Calculated properties

formula, space group, functional, result
vanadium aluminum carbide MAX phase, P6₃/mmc, "r2SCAN, harmonic", top of the phonon spectrum by r2SCAN 726 cm⁻¹; lowest phonon among the waves that double the cell (negative if imaginary) by r2SCAN 69 cm⁻¹; ratio of the lowest phonon gap's upper edge to its lower (1 if there is no gap) by r2SCAN 1.61; harmonic heat capacity per volume at 298 K by r2SCAN 2.644 MJ/(m³·K)
DyNiAl, P6̄2m, "r2SCAN, harmonic", top of the phonon spectrum by r2SCAN 324 cm⁻¹; lowest phonon among the waves that double the cell (negative if imaginary) by r2SCAN 60 cm⁻¹; ratio of the lowest phonon gap's upper edge to its lower (1 if there is no gap) by r2SCAN 1.1; root-mean-square displacement of Ni along one axis at 0 K by r2SCAN 0.04688 Å; mean frequency of Ni's vibrations by r2SCAN 143 cm⁻¹; mean force constant of Ni by r2SCAN 76 N/m